DFT results

crystal, symmetry, theory, result
NaTeO₂Cl, "P2₁/m, no. 11", r2SCAN, d_NN(Te–O) 1.82 Å; d_NN(Na–O) 2.39 Å; d_NN(Na–Cl) 2.75 Å
FrCdP, "P4/nmm, no. 129", r2SCAN+rVV10, d_NN(Cd–P) 2.72 Å; d_NN(Fr–P) 3.58 Å
CaYMgZn, "P4mm, no. 99", r2SCAN, d_NN(Y–Zn) 3.05 Å; d_NN(Ca–Zn) 3.21 Å; d_NN(Y–Mg) 3.32 Å
Ba₄Fe₃O₁₀, "I4/mmm, no. 139", r2SCAN+U, d_NN(Fe–O) 1.91 Å; d_NN(Ba–O) 2.71 Å